We ran r2SCAN on monoclinic V-Mo-Cr compound V5Mo5Cr2 (space group #12) and found that its conventional cell volume (24 atoms) is 334.3 Å³.

When CsRbS (space group F-43m) is calculated with r2SCAN, the unit cell volume (12 atoms) is 508.7 Å³.